First-principles data

Task: estimate the r2SCAN+rVV10 result for BiSe2 (C2/m).
Answer: elastic stiffness C46 5.3 GPa